Compound; Space group; Theory; Unit cell volume [Å³]; Number of atoms in the cell; Volume per atom [Å³]
cubic ZrIn6; Fm-3m; DFT (LDA); 671.0; 28; 23.96
trigonal ordered PbGe0.5Sn0.5; P3m1; DFT (PBEsol); 277.9; 8; 34.74